According to r2SCAN+rVV10 shifted to the HSE06 gap, C₅H₅BF₃NO (space group P1̄, No. 2) has a calculated onset–gap separation (E_onset − E_gap) of 0.41 eV, a photon energy at which the direct absorption coefficient reaches 10 μm⁻¹ of 3.86 eV, a direct absorption coefficient at 589 nm of 0.00 per μm and an ideal solar cell efficiency for a 0.5 μm thick absorber with direct absorption only of 0.2 %.
According to PET-OMat-S (machine-learned potential), Rh₉Cr₂V (space group P3̄m1, No. 164) (remark: without LO-TO splitting) has an ω_max(Γ) of 257 cm^-1.
At the DFT (r2SCAN) level, Cs4Au2AsP (space group Amm2) shows an effective mass of electrons of 0.42 mₑ.
According to DFT (LDA), Al₅CuTa₂ (space group P4/mmm, No. 123) has a formation enthalpy of -0.21 eV atom⁻¹.
At the DFT (r2SCAN) level, Ag₂CaAs₂ (space group I4/mmm, No. 139) shows a colour parameter L* of 69, a CIELAB a* of 2, a b* of -4 and a chroma in the CIE L*a*b* colour space of 4.
At the hybrid DFT (HSE06) level, Cs migration by the vacancy mechanism in CsBr (CsCl-type, charge -1) (remark: not checked against measurements) shows a hopping barrier ΔEm for the shortest site-to-site jump (4.33 Å) of 0.33 eV.
According to DFT (r2SCAN), Ca3Ni2Ga4 (space group C2/m) has an optical absorption per unit volume of a small spherical particle in water between 400 and 700 nm of 24 μm²/μm³ and an optical absorption per unit volume of a small spherical particle in water between 700 and 1350 nm of 6.1 μm²/μm³.
At the DFT (r2SCAN) level, Sn₄Pt₃Sr₂Ge (space group P4̄m2, No. 115) shows a mean Bader basin volume V_Bader of Sr of 19.6 Å^3, a mean Bader basin volume V_Bader of Pt of 28.4 Å^3, a mean Bader basin volume V_Bader of Sn of 22.4 Å^3 and a mean Bader basin volume V_Bader of Ge of 23.1 Å^3.
According to r2SCAN+U, MgNi2O4 (space group I41/a) has a formation enthalpy of -1.57 eV atom⁻¹.
At the r2SCAN+rVV10 level, Ga₂TeS₂ (space group I4₁md, No. 109) shows an E_hull of 0.0 meV/atom, an E_coh per atom of 3.63 eV atom⁻¹, a ρ of 4.34 g cm⁻³ and an energy of formation including the spin-orbit interaction of -0.687 eV atom⁻¹.
According to DFT (r2SCAN), PtMoTi₃ (space group Cmcm, No. 63) has a shear modulus G of 85.8 GPa, an elastic modulus (E) of 222 GPa, a ν of 0.29, a ρ of 9.26 g cm⁻³, a bulk modulus of 180 GPa and a universal elastic anisotropy index of 0.20.
According to DFT (r2SCAN), MoZrP (space group Pnma, No. 62) has a reflectance dip wavelength of 650 nm and a reflectivity at the bottom of the spectral dip of 47 %.
At the r2SCAN+rVV10 with HSE06 band edges level, NiAs (101̄0) (P6₃/mmc) on Bi₂Se₃ (0001) (R3̄m) (remark: this method failed a lab check: a barrier's change between two metals on one substrate) shows a φBp of 0.85 eV.
At the hybrid DFT (HSE06) level, zincblende CdSe (-3% biaxial strain in (110), no Poisson relaxation) shows a lowest ω_opt(Γ) (< 0 if imaginary) of 179.3 cm^-1.
According to HSE06+BSE, CaSiF₆ (space group R3̄, No. 148) (-2% axial strain in the [0001] direction) has an Eb (lowest direct exciton) of 2.209 eV, a reflectance at 589 nm of 2.951 %, an index of refraction at 589 nm of 1.415, an index of refraction at 193 nm of 1.579 and an absorption index k at 193 nm of 0.000.
At the DD-RSH-CAM level, S on O's site in V2O5 (space group Pnma) (site 4c at 0.29 0.25 0.88) (remark: further charges may be stable) shows a transition level (4+/0) above Ev of 3.02 eV and a transition level (4+/0) below Ec of 1.90 eV.